Calculated properties

| Compound | Space group | Functional | Remark | Result |
|---|---|---|---|---|
| In4SbPBi2 | I-4, No. 82 | DFT-PBEsol | - | unit cell volume 536.0 Å³; number of formula units Z 2 |
| SiO2 | Fd-3m, No. 227 | PBE+D2 | - | cell volume V (24 atoms) 414.9 Å³ |
| Mn3SnC | Cmcm, No. 63 | SevenNet-l3i5 (machine-learned potential) | - | cell volume V (Z = 4) 248.6 Å³; volume per atom 12.43 Å³ |
| Sr2InGa3O8 | R-3m, No. 166 | MACE-MPA-0 (machine-learned potential) | - | unit cell volume (hexagonal axes) 577.4 Å³; number of formula units Z 3 |
| Zn16Al15Si2As15S16 | R3m, No. 160 | r²SCANh | - | unit cell volume (hexagonal axes) 4068 Å³; number of atoms in the cell 192 |
| Mn6PtPd | Fm-3m | DFT-r2SCAN | doubtful | cell volume V (Z = 4) 491.3 Å³ |
| Au4PCl | I4_1/amd, No. 141 | r²SCAN+rVV10 | - | conventional cell volume 528.5 Å³; number of atoms in the cell 24 |
| InGa3Al8As12 | Cm, No. 8 | DFT-PBEsol | - | unit-cell volume 1121 Å³; number of formula units Z 2; volume per atom 23.35 Å³ |